Computed values

compound  space group  functional  energy above hull [meV/atom]  cohesive energy [eV/atom]  states at Fermi level [per eV per atom]  unenhanced Sommerfeld coefficient [mJ/(mol K²)]  density [g/cm³]  formation energy with spin-orbit coupling [eV/atom]
Ca4CeNp3N8  R-3m, rhombohedral  r2SCAN  3  5.50  0.02  1.0  7.61  -1.530
Pt5Ga  Cmmm  r2SCAN  21  5.51  0.88  12.42  19.21  -0.275